Computed values

Formula	Symmetry	Functional	Result
Mg2Pt3O8	R-3m	B3LYP	cell volume V (hexagonal axes, Z = 3) 468.0 Å³; volume per atom 12.00 Å³
NaAg3HfTe4	P-43m	SevenNet-l3i5 (machine-learned potential)	unit cell volume 299.7 Å³; number of atoms in the cell 9
Sc2RuIr	Fm-3m	PET-MAD-S 1.6 (machine-learned potential)	unit cell volume (Z = 4) 261.7 Å³
Cr2SbBr2I	Pmm2	rev-vdW-DF2	volume of the unit cell (6 atoms) 159.3 Å³; volume per atom 26.55 Å³
Eu2InAl3	R-3m	MACE-MPA-0 (machine-learned potential)	cell volume (hexagonal axes) 420.9 Å³; number of formula units Z 3; volume per atom 23.38 Å³
C3H4I2O2	P21/c	rVV10	cell volume V (44 atoms) 704.1 Å³; volume per atom 16.00 Å³
Cd3Pt2Au	P4/mmm	MS0	volume of the conventional unit cell 103.0 Å³; number of formula units Z 1
Mg4RhNi2Ag	R-3m	r²SCAN	volume of the conventional unit cell (hexagonal axes, Z = 3) 358.7 Å³; volume per atom 14.95 Å³
BaAc2PtO5	Pnma	r²SCAN	unit cell volume 660.2 Å³; number of atoms in the cell 36
Ta3HfV2C6	P4mm	r²SCAN	unit-cell volume 128.5 Å³; number of formula units Z 1
Tl2VSCl5	I4mm	PET-MAD-S 1.6 (machine-learned potential)	volume of the unit cell (Z = 2) 457.3 Å³
Sc2Ge3Br	Cmcm	r²SCAN+rVV10	cell volume V 479.3 Å³; number of formula units Z 4; volume per atom 19.97 Å³
cadmium diarsenide	I4122	r²SCAN+D4	volume of the conventional unit cell 299.8 Å³; number of formula units Z 4
Re5Ga	Cmmm	GGA-PBEsol	unit cell volume 174.2 Å³; number of atoms in the cell 12
zinc-blende InP	F-43m	GGA-PBEsol	unit-cell volume (8 atoms) 203.2 Å³
La2GeWO8	I-4	r²SCAN	conventional cell volume (Z = 2) 328.1 Å³